Calculated properties

[r2SCAN] Nb4Ni4Si7 in I4/mmm, (501) surface, no spin: work function Φ = 4.53 eV
[r2SCAN] Zr₂C in No. 164, (011̄3) surface plane: work function Φ = 3.52 eV
[LDA] GaSe, Cl_Se defect in a sheet, 1 in 18 (remark: doubtful): work function Φ = 3.81 eV
[PBEsol] PtSnNb₂S₈, sheet: work function Φ = 5.81 eV
[r2SCAN] Mn₄Ir₃Ga in No. 119, (114) surface plane: work function Φ = 4.75 eV
[r2SCAN] Ho₃Pt in No. 62, (010) surface plane: work function Φ = 2.95 eV
[r2SCAN] FeCoB in No. 69, (100) surface plane: work function Φ = 5.04 eV
[r2SCAN] Mg₄Ag₃ in No. 139, (110) surface plane: work function Φ = 4.08 eV
[r2SCAN] L21 Pd₂TiAl, (111) surface plane, top layer a half-occupied layer of Al, then Pd: work function Φ = 4.65 eV
[r2SCAN] C15 CaPd2 in Fd-3m, (100) surface: work function Φ = 3.43 eV
[r2SCAN] YZr₃Ir₂ in No. 26, (001) surface plane, top layer a half-occupied layer of Zr, then Y: work function Φ = 2.75 eV
[r2SCAN+rVV10] ScTiAs in No. 129, (001) surface plane: work function Φ = 2.45 eV
[PBEsol] MoNi₈ in No. 139, (100) surface plane, no spin: work function Φ = 4.92 eV
[r2SCAN+rVV10] ordered Ag₂Te₀.₅S₂.₅ in No. 87, (321) surface plane: work function Φ = 5.50 eV
[r2SCAN] Zr₃Ru₃SiP₂ in No. 189, (202̄1) surface plane: work function Φ = 4.01 eV
[r2SCAN] NiFe₅O₈ in No. 166, (101̄1) surface plane, top layer a half-occupied layer of Fe, then Fe and 4 O: work function Φ = 4.15 eV